Computed values

| compound | space group | functional | result |
|---|---|---|---|
| Ra2CaReO6 | Fm-3m | r2SCAN | distance between the nearest rhenium and oxygen atoms 1.92 Å; distance between the nearest calcium and oxygen atoms 2.31 Å; distance between the nearest radium and oxygen atoms 3.00 Å |
| Ca16Si17N34 | #216 | r2SCAN | distance between the nearest silicon and nitrogen atoms 1.66 Å; distance between the nearest calcium and nitrogen atoms 2.25 Å |
| Sr2CaTi3O9 | Pm | r2SCAN | distance between the nearest titanium and oxygen atoms 1.86 Å; distance between the nearest calcium and oxygen atoms 2.41 Å; distance between the nearest strontium and oxygen atoms 2.48 Å |
| BaAg2C2O6 | #147 | r2SCAN+rVV10 | distance between the nearest carbon and oxygen atoms 1.29 Å; distance between the nearest silver and oxygen atoms 2.27 Å; distance between the nearest barium and oxygen atoms 2.64 Å |
| Co2PdGa3 | P4/mmm | r2SCAN | distance between the nearest cobalt and gallium atoms 2.46 Å; distance between the nearest palladium and gallium atoms 2.66 Å |
| Y2RuPt | P4/mmm | r2SCAN | distance between the nearest yttrium and platinum atoms 2.98 Å; distance between the nearest yttrium and ruthenium atoms 2.98 Å |
| VAg2F6 | #136 | r2SCAN+U | distance between the nearest vanadium and fluorine atoms 1.81 Å; distance between the nearest silver and fluorine atoms 2.36 Å |
| CuC10N4H4S4Cl2 | P-1 | r2SCAN+rVV10 | distance between the nearest carbon and hydrogen atoms 1.08 Å; distance between the nearest carbon and nitrogen atoms 1.31 Å; shortest C–C bond length 1.35 Å; distance between the nearest carbon and sulfur atoms 1.73 Å; distance between the nearest copper and nitrogen atoms 2.09 Å; distance between the nearest copper and chlorine atoms 2.23 Å |
| C17H13BrN4O2S | P-1 | r2SCAN+rVV10 | distance between the nearest carbon and bromine atoms 1.90 Å |
| C11H14Cl3NO6 | P21 | r2SCAN+rVV10 | distance between the nearest hydrogen and oxygen atoms 0.98 Å; distance between the nearest carbon and hydrogen atoms 1.09 Å; distance between the nearest carbon and oxygen atoms 1.21 Å; distance between the nearest carbon and nitrogen atoms 1.27 Å; shortest C–C bond length 1.51 Å; distance between the nearest carbon and chlorine atoms 1.76 Å |
| As2Te2O9 | #9 | r2SCAN | distance between the nearest arsenic and oxygen atoms 1.68 Å; distance between the nearest tellurium and oxygen atoms 1.91 Å |
| Ir3MgB | #189 | r2SCAN | distance between the nearest iridium and boron atoms 2.15 Å; shortest Mg–Mg bond length 2.83 Å |